Simulation summary

tetragonal LaLuAl2O6 (P4/mmm) / vdW-DF2 / unit cell volume: 110.3 Å³ / number of formula units Z: 1
orthorhombic HfTi2Cu4Si4 (Imm2) / r²SCAN / unit cell volume (22 atoms): 305.6 Å³
tetragonal LaPd2Al2 (P4/nmm) / r2SCAN+rVV10 / unit cell volume: 195.2 Å³ / number of formula units Z: 2
trigonal Ag2ScTi2S6 (P-31m) / r²SCAN / unit-cell volume: 213.7 Å³ / number of formula units Z: 1